DFT results

crystal, symmetry, theory, total magnetic moment per formula unit [μ_B]
iron palladium hydride (Fe4Pd3H3), R3, r²SCAN, 12.44